Computed values

crystal & space group & case & theory & remark & result & measured \\
\hline
Na$_2$PbAt$_4$ & Cmmm, orthorhombic & - & r2SCAN+rVV10 shifted to the HSE06 gap & - & refractive index at 589 nm (along a) 2.50; refractive index at 589 nm (along b) 2.49; refractive index at 589 nm (along c) 2.51 & - \\
Ca2GaAlO5 & Ima2 & - & r2SCAN & - & electrons per atom (filled shells, O 2p) 5.2; band centre from the valence band top (filled shells, O 2p) -2.50 eV & - \\
Na2Ti3O7 & P21/m & - & HSE06 & - & theoretical least direct gap 4.90 eV; density 3.46 g/cm³; energy above competing phases -1 meV/atom & optical gap = 3.7 eV (pristine, undoped, UV-vis diffuse reflectance), density = 3.507 g/cm³ \\
potassium chromite & P6$_3$/mmc, hexagonal & - & r2SCAN & - & largest atomic moment 2.44 μB; magnetisation 0.00 T; lead of parallel spins over the best other order -12 meV per magnetic atom & - \\
amorphous Si-C (47 at.% C, balance Si, density 2.259 g/cm³) & - & - & r2SCAN+rVV10 & a learned potential made the glass & Cahill-Pohl minimum thermal conductivity at 300 K 1.4 W/(m K); Cahill-Pohl minimum thermal conductivity at high temperature 1.8 W/(m K); longitudinal speed of sound 8.76 km/s; transverse speed of sound 5.65 km/s & - \\
Ni$_3$RhAl$_4$ & P4/mmm, tetragonal & - & r2SCAN & - & mean Bader basin volume (Ni) 17.7 Å³; mean Bader basin volume (Rh) 21.4 Å³; mean Bader basin volume (Al) 5.6 Å³ & - \\
Be$_2$Ge$_2$As$_3$P & C2, monoclinic & point defect Ni$_{Ge}$, in the growth that favours it most & r2SCAN with HSE06 band edges & - & formation energy with Fermi level in mid gap 1.53 eV & - \\
SrCaAl$_2$Si$_2$N$_6$ & P1, triclinic & - & r2SCAN & - & shear modulus 99.7 GPa; Young's modulus 251 GPa; Poisson ratio 0.26; density 3.71 g/cm³; hydrostatic bulk modulus 175 GPa; universal anisotropy index 0.36 & - \\
alpha-quartz SiO2 & P3221 & C on O's site next to interstitial Li & r2SCAN & the host may rearrange around C_O–Li_i(+3); C_O–Li_i(+3) may not be converged & metastable transition level above valence band (+3/+2) 0.57 eV & - \\
scandium monotelluride & P4/nmm, tetragonal & - & r2SCAN+SOC & - & energy of formation -1.3 eV per atom & - \\
Mg2Rh5PdB2 & P4/mbm & - & r2SCAN & - & mean Bader basin volume (Mg) 5.5 Å³; mean Bader basin volume (Rh) 18.1 Å³; mean Bader basin volume (Pd) 15.7 Å³; mean Bader basin volume (B) 7.0 Å³ & - \\
Sr$_3$EuRhO$_6$ & R$\bar{3}$c, rhombohedral & at 600 K & r2SCAN & - & lattice thermal conductivity (a) 1.9 W/(m K); lattice thermal conductivity (b) 1.9 W/(m K); lattice thermal conductivity (c) 3.1 W/(m K) & - \\
C$_{13}$H$_{18}$O$_2$S$_5$ & C2/c, monoclinic & - & r2SCAN+rVV10 shifted to the HSE06 gap & - & onset of direct absorption at 1 per μm 3.07 eV; theoretical onset above band gap 0.00 eV; onset of direct absorption at 10 per μm 3.19 eV; direct absorption at 589 nm 0.00 per μm; efficiency of an ideal solar cell 0.5 μm thick by direct absorption 3.8 % & - \\
ZnMn$_4$O$_8$ & R$\bar{3}$m, rhombohedral & - & HSE06 & - & theoretical least direct gap 1.30 eV & - \\
Sr$_4$FeNbO$_8$ & Cmmm, orthorhombic & - & r2SCAN+U & - & volume 14 Å³ per atom & - \\
orthorhombic BaCu$_2$S$_2$(001) grown on trigonal SrMg$_2$Bi$_2$(0001) & - & - & r2SCAN+rVV10 & - & work of separation 1.21 J/m²; shortest distance across 2.46 Å; interface dipole 1.35 eV & - \\